DFT results

Q: What does SOGGA give for orthorhombic CoPt2Cu3 in Cmcm?
A: The conventional cell volume is 300.0 Å³, the number of atoms in the cell is 24 and the volume per atom is 12.50 Å³.

Q: What does SevenNet-l3i5 (machine-learned potential) give for monoclinic SrCa3Au2O4Cl2 in Pm?
A: The unit cell volume (12 atoms) is 242.5 Å³ and the volume per atom is 20.21 Å³.

Task: estimate the EAM (force field) result for monoclinic TaAu5 in C2/m (remark: doubtful: it relaxed to a cell whose proportions differ from the given one's by over 8%).
Answer: volume of the conventional unit cell (12 atoms) 209.4 Å³

Q: What does GGA-PBEsol give for monoclinic Al3BN2As2 in Cm?
A: The volume of the conventional unit cell (Z = 2) is 222.5 Å³.